Crystal; Space group; Functional; r2SCAN-calculated gap including spin-orbit effects [eV]
LiK₂CsCl₄; Cmcm; r²SCAN with spin–orbit coupling; 5.79
SrAgAlF6; P-31c; r²SCAN with spin–orbit coupling; 3.47
Bi₂CaO₄; Cm; r²SCAN with spin–orbit coupling; 1.62
Li2AcRhH8; P-3m1; r²SCAN with spin–orbit coupling; 2.36